| Crystal | Symmetry | Theory | Magnetic moment [μB per formula unit] |
|---|---|---|---|
| tetragonal LaMnSb₂ | #129 | HSE | 0.10 |